DFT results

NbCo<sub>2</sub>CdP<sub>3</sub> [Pm] was studied in r2SCAN+rVV10 (remark: the magnetic order is undecided), where its maximum atomic magnetic moment μ<sub>max</sub> equals 0.33 μ_B, its μ_0M_s equals 0.04 T, its magnitude of the spin polarization at the Fermi level equals 19 % and its energy gain of the FM state over the most stable alternative spin configuration equals 0.0 meV per magnetic atom. CsGd(CO<sub>3</sub>)<sub>2</sub> [P-1] was studied in r2SCAN meta-GGA, where its net spin moment equals 0.00 μ_B/atom. ScPt2Ge [Cmcm] was studied in DFT (PBEsol), where its N(E) within ~0.2 eV of E<sub>F</sub> equals 0.284 states/eV per atom. Within r2SCAN meta-GGA, Sr<sub>2</sub>ScGaO<sub>5</sub> [Ima2] is found to have an optical permittivity ε<sub>opt</sub> of 3.65, a phonon contribution to the static permittivity of 12.0, a refractive index n of 1.91, a birefringence Δn of 0.033, a R (below E<sub>g</sub>) of 0.098 and an electronic polarizability volume of 14.3 Å³ per formula unit. YSc<sub>2</sub>AlN<sub>4</sub> [R-3m] was studied in PET-OMat-S (machine-learned potential), where its lowest ω<sub>opt</sub>(Γ) (< 0 if imaginary) equals 131.2 cm^-1. Within HSE06 hybrid DFT, a Zn dopant on a B site in h-BN (1 in every 24 substituted) is found to have a calculated largest gap near E<sub>F</sub> of 3.886 eV, a calculated highest occupied to lowest unoccupied eigenvalue gap of 0.000 eV, a net spin magnetisation per cell of 1 μ_B and a largest local magnetic moment (spin contribution) of 0.197 μ_B. When undoped BN (hexagonal, P63/mmc) is measured, the band gap is 6.4 eV (approximate). ErMg [Pm-3m] was studied in r2SCAN meta-GGA, where its DOS at E<sub>F</sub> equals 1.15 per eV per atom. Within r2SCAN meta-GGA, the Mössbauer signal from 99Ru nuclei in Ti<sub>2</sub>FeRu<sub>4</sub>RhB<sub>2</sub> [P2/m] is found to have a mean isomer shift δ with respect to metallic ruthenium of -0.11 mm/s. The (110) surface of RuPt8 [I4/mmm] (11.7 Å film) was studied in GAM, where its calculated bandgap energy equals 0.00 eV. ZrLaO<sub>x</sub>N<sub>y</sub> glass (Zr:La = 79:21, O:N = 89:11) was studied in r2SCAN+rVV10 (remark: a learned potential made the glass), where its harmonic specific heat at 500 K equals 0.487 J g⁻¹ K⁻¹ and its harmonic specific heat at 600 K equals 0.502 J g⁻¹ K⁻¹. Within r2SCAN+rVV10 with HSE06 band edges, an O dopant on a Te site (O<sub>Te</sub>) in Ba<sub>2</sub>Ge<sub>2</sub>Te<sub>5</sub> [Pna2<sub>1</sub>] (site 4a at 0.06 0.68 0.95) is found to have a ZPL for capture of a valence-band hole (initial charge state -2) of 1.03 eV, a structural relaxation energy after a defect of charge -2 captures a hole of 0.46 eV, an average phonon energy ⟨ħω⟩ for hole trapping at a defect of charge -2 of 17 meV, a lower bound on the electron–phonon coupling strength (Huang–Rhys S) for hole capture at defect charge -2 of 26.9, a classical barrier height E<sub>b</sub> for nonradiative h⁺ capture at q = -2 of 0.18 eV and a peak photon energy emitted if hole capture by the -2 charge state is radiative of 0.57 eV. Within r2SCAN+rVV10, Ba<sub>2</sub>AlSb<sub>2</sub> [Ibam] is found to have a partial DOS of Ba 5d states at E<sub>F</sub> per eV and Ba atom of 0.80, a partial DOS of Al 3p states at E<sub>F</sub> per eV and Al atom of 0.14, a partial DOS of Sb 5s states at E<sub>F</sub> per eV and Sb atom of 0.015 and a partial DOS of Sb 5p states at E<sub>F</sub> per eV and Sb atom of 0.22. orthorhombic perovskite neodymium cobaltite (at 300 K) was studied in r2SCAN+U, where its κ<sub>ph</sub> ∥ a equals 6.4 W/(m K), its lattice contribution to the b-axis thermal conductivity equals 5.7 W/(m K) and its c-axis lattice thermal conductivity equals 7.5 W/(m K). Within r2SCAN+U, SrMnGe2O6 [C2/c] (at 600 K) is found to have a κ<sub>ph</sub> ∥ a of 2.5 W/(m K), a lattice contribution to the b-axis thermal conductivity of 2.2 W/(m K) and a c-axis lattice thermal conductivity of 2.8 W/(m K). MgPb5 [P-62m] was studied in DFT (PBEsol), where its density equals 10.24 g/cc, its average nearest-neighbour interatomic distance equals 3.393 angstrom, its unit-cell edge length a equals 5.918 angstrom, its cell parameter along the c axis equals 5.669 angstrom and its average distance from the Pb site to its 12 nearest neighbors equals 3.437 angstrom. Within r2SCAN meta-GGA, AgBiOSe [Pca21] is found to have a mean atoms-in-molecules (AIM) basin volume for Ag of 18.6 Å3, a mean atoms-in-molecules (AIM) basin volume for Bi of 19.3 Å3, a mean atoms-in-molecules (AIM) basin volume for O of 12.5 Å3 and a mean atoms-in-molecules (AIM) basin volume for Se of 26.4 Å3. Ba2LuHfHO5 [Pma2] was studied in an estimate of Ce³⁺'s light (r2SCAN+U ΔSCF and a learned potential's force constants, scaled to measurement) (remark: in a strongly distorted host), where its estimated Ce³⁺ 5d→4f emission energy equals 1.57 eV. copper metasilicate (CuSiO<sub>3</sub>) [Pmma] (double counting: following, bands: r2scan, kelvin: 600) was studied in r2SCAN+DMFT at 600 K, where its spectral weight on magnetic ions normalised to the total at the poorer edge of the DMFT energy gap, assigned 0 if there is no gap or a broad band sets it equals 57 %. Within SOGGA, ordered Ta<sub>1.5</sub>Nb<sub>1.5</sub>W<sub>2</sub>Mo<sub>2</sub> [Amm2] (Amm2 order with 67% unlike pairs) (remark: doubtful: it includes the strain energy of another functional's geometry) is found to have an energy relative to the ordered Cmmm structure of 0.483 meV per atom. SrVF<sub>6</sub> [Fm-3m] (on the lattice of SrMoF6) was studied in DFT (PBEsol), where its K<sub>0</sub> equals 33 GPa. Electrons in CaO2 [Pna21] was studied in r2SCAN with spin–orbit coupling, where its 300 K Seebeck coefficient when doped to 1e+18 carriers per cubic centimeter equals -761 uV/K, its 300 K Seebeck coefficient when doped to 1e+19 carriers per cubic centimeter equals -563 uV/K, its 300 K Seebeck coefficient when doped to 1e+20 carriers per cubic centimeter equals -366 uV/K and its 300 K Seebeck coefficient when doped to 1e+21 carriers per cubic centimeter equals -179 uV/K. BaScCuTe<sub>3</sub> [P2<sub>1</sub>/m] was studied in DFT (PBEsol), where its lowest ω<sub>opt</sub>(Γ) (< 0 if imaginary) equals 33.22 cm^-1. arsenic trioxide (As<sub>2</sub>O<sub>3</sub>) [P-42<sub>1</sub>c] was studied in DFT (PBEsol), where its lowest ω<sub>opt</sub>(Γ) (< 0 if imaginary) equals 18.91 cm^-1, its one-third of the trace of the high-frequency dielectric tensor equals 3.921, its long-wavelength index of refraction (isotropic average) equals 1.980 and its Δn (n<sub>e</sub> − n<sub>o</sub>) equals 0.290. Measurements on As2O3 (claudetite) find a refractive index of 1.92 (biaxial crystal). Measurements on As2O3 (claudetite, P21/c) find a size of the birefringence of 0.14 (greatest minus least index). Hf<sub>3</sub>Si [Pm-3n] was studied in DFT (PBEsol), where its N(E) within ~0.4 eV of E<sub>F</sub> equals 1.072 states/eV per atom.